Calculated properties

Formula & Symmetry & Case & Theory & Remark & Result \\
\hline
LaSe3 & Cmcm & - & r²SCAN+rVV10 & - & unscreened Drude plasma energy 6.31 eV; lowest principal unscreened plasma frequency 0.43 eV; lowest plasmon energy 8.44 eV; plasmonic figure of merit −ε′/ε″ at 633 nm 3.0; percentage of solar radiation absorbed by an opaque slab 38 % \\
Zr$_{2}$HfScO & P4/mmm & - & DFT-r2SCAN & - & modulus of rigidity 68.3 GPa; tensile modulus 173 GPa; Poisson's ratio 0.26; density 7.61 g/cc; bulk modulus 122 GPa; elastic anisotropy index Aᵁ 0.35 \\
Al$_{3}$PAs$_{2}$ & I$\bar{4}$m2 & +0.8% biaxial strain parallel to (110) & DFT-PBEsol & - & lowest optical phonon frequency at Γ (imaginary shown as negative) 88.57 cm-1; Tr(κ$_{L}$)/3 at 300 K 42.56 W/(m·K); phonon thermal conductivity perpendicular to the c-axis at 300 K 46.75 W/(m·K); lattice thermal conductivity (κ$_{xx}$ + κ$_{yy}$ + κ$_{zz}$)/3 at 300 K with one isotope per element 42.56 W/(m·K) \\
Ti6ON2 & P-31m & (2-1-11) surface, ending in 3 Ti over ON2 & DFT-r2SCAN & - & E$_{vac}$ − E$_{F}$ 3.99 eV \\
Al$_{3}$GaTi$_{2}$ & Cmmm & - & TPSS & - & N(E) within ~0.2 eV of E$_{F}$ 0.429 states/eV per atom \\
Sr6Lu2Al4O15 & C2 & - & DFT-r2SCAN & - & O 2p orbital occupancy per atom 5.2; centroid of the occupied O 2p PDOS (E$_{VBM}$ = 0) -1.60 eV \\
A15 AuV$_{3}$ & - & 600 K & DFT-r2SCAN & metallic, and in good metals electrons carry most of the heat; the lattice part leaves out scattering by electrons, so may be too high & phonon thermal conductivity 13 W/(m·K); lattice thermal conductivity κ$_{l}$ in the absence of isotopic disorder 13 W/(m·K); κ$_{lat}$ (grain size 100 nm) 8.5 W/(m·K); lattice contribution to the thermal diffusivity 4.5 mm²/s; isochoric volumetric heat capacity 2.79 MJ/(m³ K); heat-capacity-weighted anharmonic phonon linewidth as a percentage of frequency 0.56 \\
calcium hexafluorotitanate (CaTiF$_{6}$) & R$\bar{3}$m & - & r²SCAN+D3(BJ) & - & calculated E$_{g}$^dir 4.883 eV \\
Y3MgRhIr2Sn2 & Amm2 & - & DFT-r2SCAN & - & N_4d(E$_{F}$) of Y in states/(eV·Y atom) 0.51; N_4d(E$_{F}$) of Rh in states/(eV·Rh atom) 0.31; N_5d(E$_{F}$) of Ir in states/(eV·Ir atom) 0.37; N_5s(E$_{F}$) of Sn in states/(eV·Sn atom) 0.029; N_5p(E$_{F}$) of Sn in states/(eV·Sn atom) 0.47 \\
CaFeV(P2O7)2 & P1 & - & r²SCAN+U & - & main component V$_{zz}$ of the EFG tensor at V -7.29 ×10²¹ V/m²; η$_{Q}$(V) 0.99; size of the V NMR quadrupolar coupling C$_{Q}$ 9.17 MHz; highest zero-field quadrupole resonance frequency of the V nuclei 1.76 MHz \\
UPS & P4/nmm & neutral S-on-P antisite, 24-atom cell & PBEsol+D3(BJ)-ATM & - & N(E) within ~0.4 eV of E$_{F}$ 1.589 states/eV per atom; spin polarization near the Fermi level 63.17 %; net spin magnetic moment per cell 15.88 μ_B; largest atomic spin magnetic moment 1.713 μ_B \\
SrCaO$_{4}$ & C2 & (10$\bar{2}$) surface, terminated by O over O and SrCa, from the bulk band edges & DFT-r2SCAN & - & surface electron affinity (EA) 1.60 eV \\
ZnIrF6 & P-31c & - & r²SCAN shifted to the HSE06 gap & - & calculated excess of the optical onset over the energy gap 1.07 eV; E$_{onset}$ (direct absorption, α = 10/μm) 3.26 eV; direct-transition absorption coefficient α(589 nm) 0.00 per μm; photovoltaic efficiency limit of a 0.5 μm film from direct optical transitions 3.3 % \\
Na3NpO4(OH)2·2H2O & P21/c & - & DFT-r2SCAN & - & constant-volume specific heat capacity at 298 K 0.629 J g⁻¹ K⁻¹ \\
GaSiTe3 & C2/m & - & r²SCAN+rVV10 & - & electron DOS mass m$_{de}$ 0.85 m_e; effective conduction band density of states (300 K) 2e+19 cm⁻³; energy of the next conduction band above the lowest one 0.44 eV; hole effective mass 0.70 m_e; m*$_{DOS}$,h 2.7 m_e; effective valence band density of states (300 K) 1.1e+20 cm⁻³ \\
Al$_{8}$Pd$_{4}$Fe$_{3}$ & I4/mmm & - & DFT-r2SCAN & - & formation energy -0.58 eV per atom \\
Be$_{8}$Si$_{3}$ & Ibam & - & r²SCAN, from the Fermi surface & - & directionally averaged Drude plasma energy 6.09 eV \\
Cd2STe & P3m1 & - & DFT-PBEsol & - & cell volume per atom 29.3 Å³ per atom \\
NbTl$_{3}$F$_{8}$ & P6$_{3}$mc & - & DFT-r2SCAN & - & convex hull distance ΔE$_{hull}$ 0.0 meV per atom; atomization energy per atom 4.37 eV per atom; density 6.88 g/cc; formation energy per atom including spin-orbit coupling -2.675 eV per atom \\
Fe2P-type Mn2P & P-62m & - & DFT-r2SCAN & In frozen waves, with the same functional and other k-points, the mode nearest to the one at 317 cm⁻¹ lies at 330, so that frequency is doubtful & percent change in lattice parameter a per 1% change in volume 0.28; percentage lattice strain Δc/c at 1% volume dilatation 0.44 \\
In$_{2}$Y$_{9}$La & P4/mmm & - & DFT-r2SCAN & - & d$_{NN}$(Y–Y) 3.43 angstrom; d$_{NN}$(Y–In) 3.46 angstrom; d$_{NN}$(La–Y) 3.53 angstrom \\
Zn$_{11}$AgMg$_{17}$ & Cm & - & DFT-r2SCAN & - & cell volume per atom 18.2 Å³ per atom \\
Ni2HfTe3 & P21/m & - & r²SCAN+rVV10 & - & ρλ figure of merit along the worst transport axis 72.4 ×10⁻¹⁶ Ω m²; spin polarization P of the electric current 13 % \\
ZnCaBaP$_{2}$ & Cmc2$_{1}$ & Fe$_{Zn}$ defect, defect formation energy minimized over growth conditions & r²SCAN+rVV10 with HSE06 band edges & - & defect formation energy at the valence band maximum (q = +3) 0.90 eV; defect formation energy at the valence band maximum (q = +2) 0.29 eV; defect formation energy at the valence band maximum (q = +1) 0.07 eV; defect formation energy at the valence band maximum (q = 0) 0.58 eV; defect formation energy at the valence band maximum (q = -1) 1.70 eV; defect formation energy at the valence band maximum (q = -2) 3.60 eV \\
Ba5LaTe6 & C2/m & - & r²SCAN+rVV10 & - & Ba 5p orbital occupancy per atom 6.0; occupied Ba 5p band centre relative to E$_{F}$ -14.64 eV; La 5d orbital occupancy per atom 2.0; La 4f orbital occupancy per atom 0.2; occupied La 4f band centre relative to E$_{F}$ -2.85 eV; Te 5s orbital occupancy per atom 1.8 \\
C12H14N6O & Cc & - & r²SCAN with spin–orbit coupling & - & r²SCAN bandgap including SOC 4.84 eV \\
WCs$_{2}$Cl$_{2}$F$_{4}$ & C2/m & - & r²SCAN+U+rVV10 & - & conduction-band effective mass 25.00 m_e \\
MnP-type cobalt arsenide & - & - & DFT-r2SCAN & - & interband ε$_{2}$ at 0.5 eV 31; interband ε$_{2}$ at 0.75 eV 23; interband ε$_{2}$ at 1 eV 23; interband ε$_{2}$ at 1.25 eV 26; interband ε$_{2}$ at 1.5 eV 27; interband ε$_{2}$ at 2 eV 16 \\
Zn$_{2}$Lu & Imma & - & DFT-r2SCAN & - & reflectance at 450 nm 43 %; reflectance at 550 nm 57 %; reflectance at 633 nm 63 %; reflectance at 650 nm 66 % \\
Sn$_{6}$Co$_{4}$Ba & I$\bar{4}$2m & - & DFT-r2SCAN & - & magnetic moment per atom 0.18 μB per atom \\
La3BiO7 & Cmcm & electrons & HSE06 with spin–orbit coupling & - & thermoelectric power (TEP) at 600 K with doping of 1e+18 per cubic centimetre -536 μV/K; thermoelectric power (TEP) at 600 K with doping of 1e+19 per cubic centimetre -340 μV/K; thermoelectric power (TEP) at 600 K with doping of 1e+20 per cubic centimetre -159 μV/K; thermoelectric power (TEP) at 600 K with doping of 1e+21 per cubic centimetre -45 μV/K \\
a-Si$_{28.9}$Ca$_{15.6}$O$_{19.4}$N$_{36.1}$ & - & - & DFT-r2SCAN & a learned potential made the glass & static dielectric constant ε$_{0}$ 9.90 \\